[r2SCAN+rVV10 with HSE06 band edges] Ba2ZrS4 (space group I4/mmm), interstitial Ba, in the growth that favours it most (remark: further charges may be stable; The perfect crystal gains by a distortion that a defect or a carrier set off in another calculation, so it is probably unstable at 0 K, and these numbers are for the undistorted form): formation energy with Fermi level in mid gap = -0.21 eV
[r2SCAN with HSE06 band edges] orthorhombic CaCo2O4 (space group Pnma), point defect Va_O, 4c site (0.08, 0.25, 0.57), most favorable growth conditions for this defect: formation energy with Fermi level in mid gap = 2.27 eV
[r2SCAN+rVV10 with HSE06 band edges] 2H-Se2W (space group P63/mmc), point defect Mo_W, growth conditions most conducive to defect formation (remark: further charges may be stable): formation energy with Fermi level in mid gap = -0.01 eV
[r2SCAN+rVV10 with HSE06 band edges] tetragonal ordered AgIn0.5Ga0.5Te2 (space group I-4), point defect Sn_In, growth conditions most conducive to defect formation: formation energy with Fermi level in mid gap = 0.57 eV
[r2SCAN with HSE06 band edges] hexagonal AlLa3MgS7 (space group P63), point defect Va_S, 6c site (0.1, 0.58, 0.27), most favorable growth conditions for this defect: formation energy with Fermi level in mid gap = 0.50 eV
[r2SCAN+rVV10 with HSE06 band edges] tetragonal CuGeInSe4 (space group I-4), point defect N_Se, growth conditions most conducive to defect formation: formation energy with Fermi level in mid gap = 2.90 eV
[r2SCAN with HSE06 band edges] monoclinic As3NSn2Zn2 (space group C2), point defect Sn_Zn, reservoirs: phases into which the host would decompose (remark: further charges may be stable): formation energy with Fermi level in mid gap = 0.47 eV
[r2SCAN with HSE06 band edges] rhombohedral CdK2O6Se2 (space group R-3m), point defect Tb_Cd, growth conditions most conducive to defect formation: formation energy with Fermi level in mid gap = 0.77 eV
[r2SCAN with HSE06 band edges] monoclinic In2O7Ti2 (space group C2/m), point defect In_i, growth conditions most conducive to defect formation: formation energy with Fermi level in mid gap = 0.36 eV
[r2SCAN with HSE06 band edges] tetragonal As2Zn (space group P43212), point defect Se_As, 8b (0.0 0.98 0.87), allowed μi giving the lowest defect E_form: formation energy with Fermi level in mid gap = 1.31 eV
[r2SCAN with HSE06 band edges] hexagonal-diamond Ge, point defect In_Ge, growth conditions most conducive to defect formation: formation energy with Fermi level in mid gap = 0.40 eV
[r2SCAN with HSE06 band edges] Sr3ZnPdO6 (space group R-3c), Li on Zn's site, in the growth that favours it most (remark: further charges may be stable): formation energy with Fermi level in mid gap = -0.29 eV
[r2SCAN with HSE06 band edges] theta-Al2O3 (space group C2/m), N on O's site, site 4i at 0.5 0 0.76, in the growth that favours it most: formation energy with Fermi level in mid gap = 2.04 eV
[r2SCAN with HSE06 band edges] wolframite InTaO4 (space group P2/c), Ta vacancy, in the growth that favours it most (remark: further charges may be stable): formation energy with Fermi level in mid gap = 7.08 eV
[r2SCAN with HSE06 band edges] tetragonal BeCdP4Si2 (space group I-4), point defect Li_Be, growth conditions most conducive to defect formation: formation energy with Fermi level in mid gap = 0.14 eV
[r2SCAN with HSE06 band edges] Be2Si2AsP3 (space group C2), interstitial H, in the growth that favours it most: formation energy with Fermi level in mid gap = 1.85 eV
[r2SCAN with HSE06 band edges] tetragonal Al2GeSe (space group I-42d), point defect Ge_i, growth conditions most conducive to defect formation: formation energy with Fermi level in mid gap = 2.84 eV
[r2SCAN+rVV10 with HSE06 band edges] orthorhombic ordered MgTe0.75S0.25 (space group Pmn21), point defect H_i, growth conditions most conducive to defect formation: formation energy with Fermi level in mid gap = 1.80 eV
[r2SCAN+rVV10 with HSE06 band edges] monoclinic S2Si (space group P21/c), point defect S_i, growth conditions most conducive to defect formation: formation energy with Fermi level in mid gap = 0.96 eV
[r2SCAN with HSE06 band edges] InAlP2 (space group P-4m2), C on P's site, in the growth that favours it most: formation energy with Fermi level in mid gap = 1.72 eV
[r2SCAN+rVV10 with HSE06 band edges] hexagonal SeTe2 (space group P63mc), point defect I_Se, growth conditions most conducive to defect formation: formation energy with Fermi level in mid gap = 0.97 eV
[r2SCAN+rVV10 with HSE06 band edges] HgBeTe2 (space group I-42d), interstitial H, in the growth that favours it most: formation energy with Fermi level in mid gap = 1.97 eV
[r2SCAN with HSE06 band edges] Be2SnSiAs4 (space group I-4), Si on Be's site, site 2a at 0 0 0, in the growth that favours it most (remark: further charges may be stable): formation energy with Fermi level in mid gap = 1.20 eV
[r2SCAN+rVV10 with HSE06 band edges] orthorhombic As4Mg5Rb2 (space group Cmcm), point defect Ge_As, Wyckoff position 8f (0, 0.27, 0.1), at the chemical potential limit most favorable to the defect: formation energy with Fermi level in mid gap = 0.92 eV
[r2SCAN with HSE06 band edges] tetragonal AgInS4Zn2 (space group I-42m), point defect F_S, growth conditions most conducive to defect formation: formation energy with Fermi level in mid gap = 1.16 eV
[r2SCAN with HSE06 band edges] Nb3Sb2Te5 (space group I-43m), interstitial H, in the growth that favours it most: formation energy with Fermi level in mid gap = 1.49 eV
[r2SCAN+rVV10 with HSE06 band edges] orthorhombic As2InK2Li (space group Cmce), point defect H_i, growth conditions most conducive to defect formation: formation energy with Fermi level in mid gap = 1.38 eV
[r2SCAN with HSE06 band edges] hexagonal AlInO3 (space group P63/mmc), point defect Va_In, growth conditions most conducive to defect formation: formation energy with Fermi level in mid gap = 5.06 eV
[r2SCAN with HSE06 band edges] monoclinic Li2O13Ti6 (space group C2/m), point defect Va_Ti, most favourable growth environment for this defect, position 4i, (x, y, z) = (0.23, 0, 0.77) (remark: further charges may be stable): formation energy with Fermi level in mid gap = 3.86 eV
[r2SCAN+rVV10 with HSE06 band edges] monoclinic ordered Cd0.5Zn0.5Se (space group Cm), point defect Cd_Zn, lattice site 2a (0.75 0 0.24), growth environment most favourable for its incorporation: formation energy with Fermi level in mid gap = 0.05 eV
[r2SCAN with HSE06 band edges] tetragonal Bi4F13K (space group I-4), point defect F_i, growth conditions most conducive to defect formation: formation energy with Fermi level in mid gap = -0.50 eV
[r2SCAN with HSE06 band edges] orthorhombic AlGaO4Zn (space group Imma), point defect Al_Ga, growth conditions most conducive to defect formation (remark: Its formation energy is below zero at every Fermi level, so either the crystal takes up this defect in bulk, or a competing phase that would limit it isn't listed): formation energy with Fermi level in mid gap = -0.13 eV